Cr$_{2}$P$_{2}$O$_{7}$ (C2/m); r2SCAN+U; maximum local spin magnetic moment μ$_{spin}$ within a sphere 3.12 μB
orthorhombic cerium cobalt phosphide CeCo₅P₃ (Pnma, #62); DFT (r2SCAN); maximum local spin magnetic moment μ$_{spin}$ within a sphere 1.54 μB; energy of the lowest competing magnetic order relative to the lowest altermagnetic order -18 meV per magnetic atom
Mn2Co4Sn2C (I4/mmm); DFT (r2SCAN); maximum local spin magnetic moment μ$_{spin}$ within a sphere 3.12 μB; energy of the lowest competing magnetic order relative to the lowest altermagnetic order -207 meV per magnetic atom
MgTi$_{5}$Pd$_{6}$ (Immm); DFT (r2SCAN); maximum local spin magnetic moment μ$_{spin}$ within a sphere 0.80 μB
PuBrF (P4/nmm); r2SCAN+U; maximum local spin magnetic moment μ$_{spin}$ within a sphere 5.27 μB
CuMgF$_{5}$ (P2$_{1}$/c); DFT (r2SCAN); maximum local spin magnetic moment μ$_{spin}$ within a sphere 1.21 μB; energy of the lowest competing magnetic order relative to the lowest altermagnetic order -4.2 meV per magnetic atom
Mn$_{2}$CrV$_{3}$(PO$_{4}$)$_{6}$ (P1); r2SCAN+U; maximum local spin magnetic moment μ$_{spin}$ within a sphere 4.36 μB
VPt$_{6}$Zn (P4/mmm); DFT (r2SCAN); maximum local spin magnetic moment μ$_{spin}$ within a sphere 1.27 μB
CsGdS$_{2}$ (R$\bar{3}$m); r2SCAN+rVV10; maximum local spin magnetic moment μ$_{spin}$ within a sphere 6.97 μB
EuHfS$_{3}$ (Pnma); DFT (r2SCAN); maximum local spin magnetic moment μ$_{spin}$ within a sphere 6.75 μB; energy of the lowest competing magnetic order relative to the lowest altermagnetic order -3.4 meV per magnetic atom